Li2PbVCl6 [R3] | r2SCAN+U | DOS effective mass md* of the conduction band 3.9 m₀ | 300 K effective density of conduction-band states NC 1.9e+20 per cm³ | energy separation to the next conduction band of the same spin 0.08 eV | mh 34 m₀ | hole DOS mass mdh 22 m₀ | valence band effective density of states Nv at 300 K 2.5e+21 per cm³
monoclinic SnLa5 [C2/m] | r2SCAN | ρλ product along the least favorable axis 19.3 ×10⁻¹⁶ Ω m²
trigonal NpFr2F6 [P-3m1] | r2SCAN | E_above_hull 0.0 meV per atom | ρ 6.69 g/cm³
monoclinic HfO2 [P21/c], Si on Hf's site next to Ti on Hf's site | r2SCAN (remark: some electrons of Si_Hf–Ti_Hf(-3) may be the host's own; some electrons of Si_Hf(-2) may be the host's own) | complex binding energy (positive = bound) for Si_Hf²⁻ + Ti_Hf⁻ → (Si_Hf–Ti_Hf)³⁻ 0.06 eV
monoclinic Sn5SrBr12 [C2/m] | r2SCAN+rVV10 | E_above_hull 53 meV per atom | cohesion energy 3.10 eV atom⁻¹ | ρ 4.42 g/cm³ | E_form (SOC) -1.034 eV atom⁻¹
Ba4Se3 [R-3m] | r2SCAN+rVV10 | mean atoms-in-molecules (AIM) charge on Ba 1.24 e | mean atoms-in-molecules (AIM) charge on Se -1.48 e
Ag2ZnF4 [I4/mmm] | DD-PBE0 | theoretical minimum direct energy gap 4.730 eV
orthorhombic ordered Hf0.5Zr1.5N [Amm2] | r2SCAN | lowest q = 0 optical phonon frequency ν_opt (minus sign if imaginary) 42.51 cm-1
Ni3Pd2AuSe8 [R3m] | r2SCAN with spin–orbit coupling | Ni orbital moment for magnetization along the c axis 0.029 Bohr magnetons | Ni orbital magnetic moment (spin quantization axis along a) 0.029 Bohr magnetons | Au orbital magnetic moment (spin quantization axis along a) 0.009 Bohr magnetons
trigonal Al2In4PAs5 [P3m1] | PBEsol (remark: without LO-TO splitting) | ω_max(Γ) 417 cm-1
tetragonal Ga2Cd2Sr [I4/mmm] | r2SCAN | second-order elastic constant C11 103 GPa | second-order elastic constant C12 13.6 GPa | second-order elastic constant C13 36.3 GPa | second-order elastic constant C33 96.6 GPa | second-order elastic constant C44 36.1 GPa | second-order elastic constant C66 25.0 GPa
Sr2CaRh [Cmcm] | r2SCAN+rVV10 | g(EF) 0.62 per eV per atom
SrAs2O6 [P-31m], Cl on O's site | HSE06 (remark: further charges may be stable) | charge-state transition level (+/−) referenced to the VBM 4.44 eV | charge-state transition level (+/−) under the CBM 1.15 eV
monoclinic KMnCO7P [P21] | r2SCAN+U shifted to the HSE06 gap | index of refraction at 589 nm along a principal axis tilted 14° from a 1.80 | refractive index along the b axis at 589 nm 1.82 | refractive index (589 nm, 23° from c) 2.05
Sr4BiAsO [I4mm] | r2SCAN+rVV10 | average vibrational frequency of the strontium atoms 112 cm-1 | average vibrational frequency of the bismuth atoms 70 cm-1 | average vibrational frequency of the arsenic atoms 115 cm-1 | average vibrational frequency of the oxygen atoms 326 cm-1
rhombohedral PdV2N [R3m] | r2SCAN | reflectance at 450 nm 62 % | reflectance at 550 nm 64 % | reflectance at 633 nm 64 % | reflectance at 650 nm 64 %